{"formula": "P4/mcc NbTe4(100) on P63/mmc MoS2(0001), fit 2", "xc": "r2SCAN+rVV10 with HSE06 band edges", "remark": "this method failed a lab check: a barrier's change between two metals on one substrate", "n-type barrier height [eV]": 0.721, "p-type barrier height [eV]": 0.726}
{"formula": "BaHgO2", "sg": "P6322", "xc": "r2SCAN shifted to the HSE06 gap", "long-wavelength limit of the optical refractive index n_∞": 1.99, "electronic part of the relative permittivity (ε_el)": 3.98, "refractive index n (λ = 589 nm)": 2.05, "long-wavelength birefringence": 0.176, "Δn at 589 nm": 0.201, "Abbe coefficient": 25}